Calculated properties

tetragonal Ru5 Sc1 Zr4 (P4/mmm, tetragonal); r2SCAN meta-GGA; mean Bader basin volume (Sc) 10.2 Å³; mean Bader basin volume (Zr) 12.9 Å³; mean Bader basin volume (Ru) 21.9 Å³